First-principles data

With r²SCAN+U, we obtain for Ho2CuB4O10 in P21/c a cell volume V (Z = 2) of 305.3 Å³.

With r²SCAN+D3(BJ), we obtain for Ga4TeSeS2 in #6 a cell volume V of 198.5 Å³ and a number of formula units Z of 1.

Calculations on In2TeS in #40 with DFT-LDA yield a cell volume V of 852.7 Å³ and a number of formula units Z of 8.

With r2SCAN meta-GGA, we obtain for Sr2TiPbO6 in #12 a cell volume V (Z = 2) of 265.4 Å³ and a volume per atom of 13.27 Å³.

Calculations on Ta3VO10 in #6 with PET-MAD-S 1.6 (machine-learned potential) yield a cell volume V of 187.1 Å³, a number of formula units Z of 1 and a volume per atom of 13.36 Å³.

With DFT (PBEsol), we obtain for ScZr4Cu in #123 a cell volume V (Z = 1) of 123.4 Å³.

Calculations on Sn3PbS4 in Pm-3m with SevenNet-l3i5 (machine-learned potential) yield a cell volume V of 203.5 Å³, a number of atoms in the cell of 8 and a volume per atom of 25.44 Å³.

With r²SCAN+rVV10, we obtain for Hg3As4O12I2 in #2 a cell volume V (Z = 1) of 345.9 Å³ and a volume per atom of 16.47 Å³.

Calculations on C49 titanium disilicide with DFT-LDA yield a cell volume V of 164.2 Å³ and a number of formula units Z of 4.

Calculations on TiGeCSi in P3m1 with DFT (PBEsol) yield a cell volume V of 62.85 Å³ and a number of atoms in the cell of 4.

With DFT (PBEsol), we obtain for Li3PuO4 in #139 a cell volume V (16 atoms) of 160.7 Å³.

With rev-vdW-DF2, we obtain for PbAg2C2O6 in #147 a cell volume V (11 atoms) of 160.4 Å³ and a volume per atom of 14.59 Å³.

Calculations on LiCo2Ge in #139 with HISS yield a cell volume V of 82.21 Å³ and a number of atoms in the cell of 8.

Calculations on simple cubic antimony with DFT (PBEsol) yield a cell volume V of 28.77 Å³ and a number of atoms in the cell of 1.

With r2SCAN meta-GGA, we obtain for NpNiGa in #189 a cell volume V (9 atoms) of 159.4 Å³.

With r2SCAN meta-GGA, we obtain for La6Rh2Sn in #12 a cell volume V of 532.8 Å³ and a number of formula units Z of 2.

Calculations on Ca4LaO(BO3)3 (lanthanum calcium oxyborate) in #8 with vdW-DF2 yield a cell volume V (36 atoms) of 490.0 Å³.

Calculations on SrFeSiO4 in #1 with r²SCAN+U yield a cell volume V of 182.3 Å³ and a number of atoms in the cell of 14.

Calculations on TaNbCo6 in #225 with r2SCAN meta-GGA yield a cell volume V of 373.8 Å³ and a number of atoms in the cell of 32.

With DFT (PBEsol), we obtain for NbFe4Al5 in #12 a cell volume V of 501.6 Å³ and a number of atoms in the cell of 40.

With PET-OMat-S (machine-learned potential), we obtain for ZnCo6P4 in #187 a cell volume V of 124.0 Å³ and a number of formula units Z of 1.

Calculations on ZrSnO4 in #30 with DFT (PBE) yield a cell volume V (Z = 2) of 150.8 Å³ and a volume per atom of 12.56 Å³.

Calculations on AgAu5Sn4Sb4 in P-1 with DFT (PBEsol) yield a cell volume V of 333.5 Å³ and a number of atoms in the cell of 14.

With PET-OMat-S (machine-learned potential), we obtain for SnSi5Ge10 in #44 a cell volume V of 747.9 Å³ and a number of atoms in the cell of 32.

Calculations on C11b Ti2Pd with PET-OMat-S (machine-learned potential) yield a cell volume V of 96.93 Å³, a number of atoms in the cell of 6 and a volume per atom of 16.15 Å³.

Calculations on TlBaBiF6 in #63 with r2SCAN meta-GGA yield a cell volume V (36 atoms) of 660.2 Å³.

Calculations on Ba2Au3Sb3O8 in #155 with DFT (PBE) yield a cell volume V (hexagonal axes, 48 atoms) of 799.4 Å³.

Calculations on CdHg4Se4Te in I-4m2 with DFT (PBEsol) yield a cell volume V of 595.5 Å³ and a number of formula units Z of 2.

With HSE06 hybrid DFT, we obtain for rock-salt ZnS in Fm-3m a cell volume V of 130.9 Å³ and a number of atoms in the cell of 8.

Calculations on PbMgSnHgTe4 in #10 with DFT (PBEsol) yield a cell volume V (Z = 1) of 235.7 Å³.

Calculations on UNpReB6 in #55 with r2SCAN meta-GGA yield a cell volume V (36 atoms) of 389.2 Å³ and a volume per atom of 10.81 Å³.

With DFT (PBEsol), we obtain for WNb in #65 a cell volume V (Z = 2) of 65.58 Å³.